DFT results

GGA-PBEsol gives hexagonal Mn₃Sn (P6₃/mmc, hexagonal) a conventional cell volume (Z = 2) of 106.0 Å³.